crystal & space group & case & method & result \\
\hline
C8H4ClN2OTl & P21/c & - & r2SCAN+rVV10 & average volume of thallium atoms by Bader partitioning 30.5 Å3; average volume of carbon atoms by Bader partitioning 9.9 Å3; average volume of oxygen atoms by Bader partitioning 12.7 Å3; average volume of nitrogen atoms by Bader partitioning 16.6 Å3; average volume of hydrogen atoms by Bader partitioning 6.1 Å3; average volume of chlorine atoms by Bader partitioning 28.8 Å3 \\
ZrGe2O6(110) surface & C2/c, #15 & outermost layer GeO2, subsurface O & r²SCAN & E_surf 0.86 J/m² \\